triclinic V2TaTiO6 [#1]; r2SCAN+U; B/G ratio 2.44; longitudinal sound velocity 6.65 km s⁻¹; S-wave velocity VS 3.43 km s⁻¹; average speed of sound 3.84 km s⁻¹; Debye temperature TD 513 K; κL,min 1.5 W m-1 K-1
CaAgSF [P4/nmm]; DFT-r2SCAN; B/G ratio 2.20; longitudinal sound velocity 4.91 km s⁻¹; S-wave velocity VS 2.61 km s⁻¹; average speed of sound 2.92 km s⁻¹; Debye temperature TD 337 K; κL,min 0.85 W m-1 K-1
cubic Al7Sr6O16 [#220]; DFT-r2SCAN (remark: metallic, and in good metals electrons carry most of the heat); B/G ratio 2.00; longitudinal sound velocity 6.99 km s⁻¹; S-wave velocity VS 3.83 km s⁻¹; average speed of sound 4.27 km s⁻¹; Debye temperature TD 502 K; κL,min 1.3 W m-1 K-1
monoclinic WNa2Te4O12 [#15]; DFT-r2SCAN; B/G ratio 1.81; longitudinal sound velocity 3.47 km s⁻¹; S-wave velocity VS 1.95 km s⁻¹; average speed of sound 2.17 km s⁻¹; Debye temperature TD 266 K; κL,min 0.69 W m-1 K-1
orthorhombic Cr3Mo3Ge2 [#25]; DFT-r2SCAN (remark: metallic, and in good metals electrons carry most of the heat); B/G ratio 1.52; longitudinal sound velocity 5.97 km s⁻¹; S-wave velocity VS 3.53 km s⁻¹; average speed of sound 3.91 km s⁻¹; Debye temperature TD 483 K; κL,min 1.2 W m-1 K-1
Y2Cl3 [C2/m]; r2SCAN+rVV10; B/G ratio 1.63; longitudinal sound velocity 4.24 km s⁻¹; S-wave velocity VS 2.46 km s⁻¹; average speed of sound 2.73 km s⁻¹; Debye temperature TD 276 K; κL,min 0.59 W m-1 K-1
monoclinic In5Cu2Y4 [#10]; DFT-r2SCAN (remark: metallic, and in good metals electrons carry most of the heat); B/G ratio 2.00; longitudinal sound velocity 4.06 km s⁻¹; S-wave velocity VS 2.23 km s⁻¹; average speed of sound 2.48 km s⁻¹; Debye temperature TD 257 K; κL,min 0.57 W m-1 K-1
orthorhombic Zn2Ca2Ba [#65]; DFT-r2SCAN (remark: metallic, and in good metals electrons carry most of the heat); B/G ratio 1.93; longitudinal sound velocity 3.29 km s⁻¹; S-wave velocity VS 1.82 km s⁻¹; average speed of sound 2.03 km s⁻¹; Debye temperature TD 187 K; κL,min 0.37 W m-1 K-1
CuIn2AsSe2 [I-4m2]; r2SCAN+rVV10; B/G ratio 2.57; longitudinal sound velocity 4.08 km s⁻¹; S-wave velocity VS 2.06 km s⁻¹; average speed of sound 2.31 km s⁻¹; Debye temperature TD 234 K; κL,min 0.53 W m-1 K-1
cubic TiCu3Te4 [#215]; r2SCAN+rVV10 (remark: metallic, and in good metals electrons carry most of the heat); B/G ratio 2.31; longitudinal sound velocity 2.99 km s⁻¹; S-wave velocity VS 1.56 km s⁻¹; average speed of sound 1.75 km s⁻¹; Debye temperature TD 178 K; κL,min 0.40 W m-1 K-1
tetragonal BaSi2P2 [#105]; DFT-r2SCAN; B/G ratio 1.51; longitudinal sound velocity 5.70 km s⁻¹; S-wave velocity VS 3.38 km s⁻¹; average speed of sound 3.74 km s⁻¹; Debye temperature TD 389 K; κL,min 0.84 W m-1 K-1
triclinic C22H26Cd2N8O18 [#2]; r2SCAN+rVV10; B/G ratio 2.44; longitudinal sound velocity 4.21 km s⁻¹; S-wave velocity VS 2.17 km s⁻¹; average speed of sound 2.43 km s⁻¹; Debye temperature TD 338 K; κL,min 1.0 W m-1 K-1
tetragonal Rh2CeSi2 [#139]; DFT-r2SCAN (remark: metallic, and in good metals electrons carry most of the heat); B/G ratio 1.48; longitudinal sound velocity 5.75 km s⁻¹; S-wave velocity VS 3.43 km s⁻¹; average speed of sound 3.80 km s⁻¹; Debye temperature TD 440 K; κL,min 1.1 W m-1 K-1
tetragonal ZnAu4Y5 [#123]; DFT-r2SCAN (remark: metallic, and in good metals electrons carry most of the heat); B/G ratio 2.46; longitudinal sound velocity 3.79 km s⁻¹; S-wave velocity VS 1.95 km s⁻¹; average speed of sound 2.18 km s⁻¹; Debye temperature TD 228 K; κL,min 0.53 W m-1 K-1
tetragonal Ru5Ti4Zr [#123]; DFT-r2SCAN (remark: metallic, and in good metals electrons carry most of the heat); B/G ratio 2.06; longitudinal sound velocity 6.44 km s⁻¹; S-wave velocity VS 3.50 km s⁻¹; average speed of sound 3.90 km s⁻¹; Debye temperature TD 471 K; κL,min 1.2 W m-1 K-1
triclinic C26H38N6S2 [#2]; r2SCAN+rVV10; B/G ratio 2.27; longitudinal sound velocity 3.83 km s⁻¹; S-wave velocity VS 2.02 km s⁻¹; average speed of sound 2.26 km s⁻¹; Debye temperature TD 327 K; κL,min 1.0 W m-1 K-1